Simulation summary

Na5Fe3F14 in P21/c; r²SCAN+U shifted to the HSE06 gap; E<sub>onset</sub> (direct absorption, α = 1/μm) 5.25 eV; calculated absorption edge offset above E<sub>g</sub> 0.58 eV; E<sub>onset</sub> (direct absorption, α = 10/μm) 6.08 eV; direct absorption coefficient at 589 nm 0.00 per μm; ideal solar conversion efficiency of a 0.5 micron thick PV cell without phonon-assisted absorption 0.0 %
Ga2GeSe in I-42d, holes; HSE06 + SOC; 600 K Seebeck coefficient when doped to 1e+18 carriers per cubic centimeter 634 uV/K; 600 K Seebeck coefficient when doped to 1e+19 carriers per cubic centimeter 437 uV/K; 600 K Seebeck coefficient when doped to 1e+20 carriers per cubic centimeter 251 uV/K; 600 K Seebeck coefficient when doped to 1e+21 carriers per cubic centimeter 102 uV/K
AgBaSe<sub>3</sub>Y in Cmcm; r²SCAN + SOC; undoped electrical conductivity over relaxation time along the a axis at 900 K 0.00045 ×10¹⁸ per Ω m s; relaxation-time-normalized electrical conductivity of the undoped crystal parallel to the b axis at 900 K 0.00019 ×10¹⁸ per Ω m s; undoped electrical conductivity over relaxation time along the c axis at 900 K 0.00021 ×10¹⁸ per Ω m s
Cs<sub>2</sub>PaSe<sub>4</sub>Y in P2/m; r²SCAN+rVV10; N(E<sub>F</sub>) with SOC 0.41 per eV per atom
InO<sub>3</sub>Ti in P2<sub>1</sub>/c; r²SCAN+U; mass per unit volume 5.07 g/cm³; energy relative to competing phases 20 meV atom⁻¹
Bi<sub>2</sub>O<sub>2</sub>Te (101) in I4/mmm, top layer half a layer of Te, then O; r²SCAN; azimuthally averaged tensile surface stress -1.0 N/m
Br<sub>5</sub>Cs<sub>2</sub>IV in I4mm; r²SCAN+U+rVV10 shifted to the HSE06 gap; n<sub>⊥c</sub> (λ = 589 nm) 2.33; index of refraction for c-polarized light (589 nm) 2.39
GdYI6 in C2; r²SCAN+rVV10; magnitude of the spin contribution to the gadolinium magnetic moment in the presence of SOC 6.98 μB; total spin moment (SOC included) 6.98 μB per formula unit
Cs<sub>3</sub>IO in P6<sub>3</sub>/mmc; r²SCAN; bulk elastic modulus 10 GPa
sphene (CaO<sub>5</sub>SiTi) in C2/c; r²SCAN + SOC; energy separation of the spin-split valence bands 0.00 meV; spin-splitting parameter α of the valence band 0.00 eV Å; spin-splitting energy ΔE (CB) 0.00 meV; CB spin-splitting coefficient α 0.00 eV Å
Hg<sub>2</sub>SSe in I-42d; HSE06 + SOC; carrier concentration n = p in the undoped material at 300 K 3.9e+17 per cm³; carrier concentration n = p in the undoped material at 600 K 2e+18 per cm³; carrier concentration n = p in the undoped material at 900 K 5.6e+18 per cm³
AuCa<sub>2</sub>Ge<sub>2</sub> in C2/m; r²SCAN; CIE 1976 lightness 72; CIE a* 1; colour coordinate b* -5; chroma in the CIE L*a*b* colour space 5
AlHf<sub>3</sub>Rh<sub>4</sub> in P4/mmm; r²SCAN; volume-normalised absorption cross-section of a small spherical particle in water over 400–700 nm 14 μm²/μm³; volume-normalised absorption cross-section of a small spherical particle in water over 700–1350 nm 7.5 μm²/μm³
HZO(101) [P-1] [baddeleyite (-101)] deposited on boron nitride (0001) [P6<sub>3</sub>/mmc]; r²SCAN+rVV10; interface separation energy 0.445 J m-2; shortest interfacial contact distance 1.54 angstrom; interface dipole -0.170 eV
lead sulfide (100) [Fm-3m] deposited on cadmium metaarsenate (10-12) [P-31m]; r²SCAN+rVV10; interface separation energy 0.59 J m-2; shortest interfacial contact distance 2.41 angstrom; interface dipole -1.17 eV
antiperovskite OSnSr<sub>3</sub> in Pm-3m, conduction-band electrons; HSE06 + SOC; 600 K Seebeck coefficient when doped to 1e+18 carriers per cubic centimeter -21 uV/K; 600 K Seebeck coefficient when doped to 1e+19 carriers per cubic centimeter -113 uV/K; 600 K Seebeck coefficient when doped to 1e+20 carriers per cubic centimeter -87 uV/K
CdI2-type HfS<sub>2</sub>, Ti replacing Hf (TiHf); r²SCAN+rVV10 with HSE06 band edges; E(0/-1) - E<sub>VBM</sub> 1.53 eV; E<sub>CBM</sub> - E(0/-1) 0.33 eV
AlAsInP in Pmm2, -3.6% equibiaxial strain in (010); HSE; calculated bandgap 1.5 eV
cubic CsK<sub>2</sub>Sb; r²SCAN + SOC; S (undoped, τ ∝ 1/DOS, 900 K) -893 uV/K
GeRb<sub>4</sub>SnTe<sub>6</sub> in P1; r²SCAN+rVV10; energy above the ground-state hull 21 meV atom⁻¹; cohesion energy 2.94 eV/atom; mass per unit volume 4.32 g/cm³; formation energy per atom including spin-orbit coupling -0.787 eV/atom
Ba<sub>2</sub>CdO<sub>6</sub>Po in Fm-3m; r²SCAN; highest O NQR frequency 2.34 MHz
non-crystalline SiN (atomic ratio Si:N = 42.9:57.1), interstitial Au atom (Au<sub>i</sub>), avg. over sites; HSE (remark: this method missed its lab check in oxides; a learned potential made the glass; only 1 of 6 sites gave a value); unrelaxed charge transition level from E<sub>VBM</sub>, +2 → +3 in the +2 geometry -0.79 eV; E<sub>CBM</sub> − ε<sub>vert</sub>(+2→+3) 5.27 eV; unrelaxed charge transition level from E<sub>VBM</sub>, +1 → +2 in the +1 geometry -0.58 eV; E<sub>CBM</sub> − ε<sub>vert</sub>(+1→+2) 4.69 eV; unrelaxed charge transition level from E<sub>VBM</sub>, +1 → 0 in the +1 geometry 3.18 eV; E<sub>CBM</sub> − ε<sub>vert</sub>(+1→0) 0.96 eV
delafossite CuInO<sub>2</sub> in R-3m, In vacancy (VIn), under the most favorable growth conditions for the defect; r²SCAN with HSE06 band edges (remark: further charges may be stable); defect formation energy ΔH<sub>D</sub>,q (q = -2, E<sub>F</sub> = E<sub>V</sub>) 5.79 eV; defect formation energy ΔH<sub>D</sub>,q (q = -3, E<sub>F</sub> = E<sub>V</sub>) 7.09 eV
AgTi<sub>3</sub> in Pm-3n, ε<sub>biax</sub> = -3% in the (001) plane, all other strains zero; r²SCAN; lowest zone-center optical phonon frequency (negative if imaginary) 127.9 cm-1
Ag<sub>2</sub>BeSnTe<sub>4</sub> in I-42m, p-type conduction; r²SCAN + SOC (remark: The undoped crystal's own electrons and holes change the coefficient by 10 μV/K or more up to 10²⁰ per cm³ at 300 K, up to 10²⁰ at 600 K and up to 10²¹ at 900 K, and the second set's often at heavier doping and lower temperature too. Those values, of which some even have their sign reversed, hang on the overlap, and on giving electrons and holes the same relaxation time. r2SCAN can close a real gap); 300 K Seebeck coefficient when doped to 1e+18 carriers per cubic centimeter -2 uV/K; 300 K Seebeck coefficient when doped to 1e+19 carriers per cubic centimeter 2 uV/K; 300 K Seebeck coefficient when doped to 1e+20 carriers per cubic centimeter 31 uV/K; 300 K Seebeck coefficient when doped to 1e+21 carriers per cubic centimeter 46 uV/K
Nb3C2As in P63/mmc; r²SCAN; imaginary part of the dielectric constant due to interband transitions at 0.5 eV 115; imaginary part of the dielectric constant due to interband transitions at 0.75 eV 72; imaginary part of the dielectric constant due to interband transitions at 1 eV 40; imaginary part of the dielectric constant due to interband transitions at 1.25 eV 28; imaginary part of the dielectric constant due to interband transitions at 1.5 eV 33; imaginary part of the dielectric constant due to interband transitions at 2 eV 28
Li3Ta3TeO12 in P1; r²SCAN; energy above the ground-state hull 1 meV atom⁻¹; cohesion energy 5.96 eV/atom; mass per unit volume 7.07 g/cm³; formation energy per atom including spin-orbit coupling -2.532 eV/atom
Ag2AuTe2 in C2/m; r²SCAN+rVV10; DOS at E<sub>F</sub> 0.30 per eV per atom
As<sub>2</sub>Br<sub>2</sub>O<sub>6</sub>Ti in P-3; HSE06+D3(BJ) (remark: doubtful: the cells may differ in a second way, such as a distortion that only some of them made, so their differences needn't come from the stated change); lowest zone-center optical phonon frequency (negative if imaginary) 47.80 cm-1
BaIn<sub>2</sub>Sr in P4/mmm; GGA-PBEsol; C<sub>13</sub> 23.45 GPa; C<sub>33</sub> 44.52 GPa; C<sub>44</sub> 26.91 GPa; ħω_p (directional average) 4.348 eV; intraband plasma energy for polarisation parallel to the basal plane 4.741 eV; intraband plasma energy for polarisation parallel to the c axis 3.429 eV
Cr<sub>5</sub>NiS<sub>8</sub> in P2/m; HSE; calculated bandgap 0.0 eV
perovskite MnO<sub>3</sub>Sn in Pnma; r²SCAN+U; energy above the ground-state hull 28 meV atom⁻¹; mass per unit volume 6.41 g/cm³; formation energy per atom including spin-orbit coupling -1.950 eV/atom